Calculated properties

Calculations on tetragonal Cd4STe3 [I-42m] with r2SCAN+D4+SOC yield a unit cell volume of 513.4 Å³, a number of formula units Z of 2 and a volume per atom of 32.09 Å³.

With DFT-r2SCAN, we obtain for triclinic CuAg3Zn2Si2S8 [P1] a unit-cell volume of 320.0 Å³, a number of atoms in the cell of 16 and a volume per atom of 20.00 Å³.

With DFT (LDA), we obtain for tetragonal KNa4CuO2Se [P4/mmm] a unit cell volume (Z = 1) of 175.9 Å³.

With DFT-PBEsol, we obtain for MgZnPI [P3m1] a unit cell volume of 111.2 Å³ and a number of formula units Z of 1.

With B3LYP, we obtain for rhombohedral calcium titanium trioxide [R-3c] a conventional cell volume (hexagonal axes) of 341.7 Å³, a number of formula units Z of 6 and a volume per atom of 11.39 Å³.

With r2SCAN+SOC, we obtain for tetragonal Sc3Pt2Mg [P4/mmm] a unit cell volume (Z = 1) of 115.3 Å³.

With DFT-r2SCAN, we obtain for orthorhombic Mn2Fe3 [Cmme] a cell volume (Z = 4) of 254.4 Å³.

Calculations on Sm2SnI2 [R-3m] with r2SCAN+rVV10 yield a volume of the conventional unit cell (hexagonal axes, 15 atoms) of 545.9 Å³ and a volume per atom of 36.39 Å³.

With DFT (LDA), we obtain for h-TiAl2 a unit cell volume of 181.7 Å³ and a number of atoms in the cell of 12.

With DFT-PBEsol, we obtain for FeSi-type RuSi [P213] a unit cell volume (8 atoms) of 103.2 Å³.

With r2SCAN+rVV10, we obtain for monoclinic C5H12N2O [P2_1/c] a cell volume V (80 atoms) of 624.0 Å³.

Calculations on monoclinic ZrTaAlC [Cm] with DFT-HSE06 yield a cell volume (Z = 6) of 373.0 Å³.

Calculations on monoclinic CsTlSe2 [C2/c] with DFT-PBE yield a volume of the unit cell of 673.9 Å³ and a number of formula units Z of 4.

Calculations on NiAs-type BiNi with MACE-MPA-0 (machine-learned potential) yield a volume of the unit cell of 79.76 Å³, a number of atoms in the cell of 4 and a volume per atom of 19.94 Å³.

With DFT-r2SCAN, we obtain for tetragonal TiMoRu3Co3 [P-4m2] a volume of the unit cell (8 atoms) of 101.2 Å³ and a volume per atom of 12.65 Å³.

With DFT (LDA), we obtain for TiPtSi [Pnma] a unit cell volume of 170.7 Å³ and a number of atoms in the cell of 12.

With PET-OMat-S (machine-learned potential), we obtain for Li3CeAs2 [P-3m1] a unit cell volume (6 atoms) of 111.4 Å³ and a volume per atom of 18.57 Å³.

With MACE-MPA-0 (machine-learned potential), we obtain for rhombohedral CdSnO2 [R3m] a cell volume V (hexagonal axes, Z = 3) of 203.3 Å³.

Calculations on cubic CoAg [Pm-3m] with DFT-PBEsol yield a conventional cell volume (2 atoms) of 27.35 Å³.

Calculations on IrNiGe2 [Pmc21] with DFT-PBEsol yield a volume of the conventional unit cell (Z = 2) of 114.2 Å³.

With DFT-r2SCAN, we obtain for tetragonal MoCu4 [I4/mmm] a unit cell volume (Z = 2) of 123.1 Å³.

With WC, we obtain for monoclinic Pb2CdTeSe2 [C2] a unit cell volume of 341.7 Å³ and a number of atoms in the cell of 12.

With DFT-PBEsol, we obtain for orthorhombic MoW3Ir2Ni2 [Fmm2] a unit cell volume (32 atoms) of 443.8 Å³.

With MS2, we obtain for rock-salt GaAs [Fm-3m] a conventional cell volume of 146.6 Å³ and a number of formula units Z of 4.